Computed values

Cr₀.₀₆₂Mo₀.₉₃₈Te₂ (#194), random-alloy phase by r²SCAN+rVV10 → mean sizes of spin moments in atomic spheres (Mo) 0.11 μB, mean sizes of spin moments in atomic spheres (Cr) 2.41 μB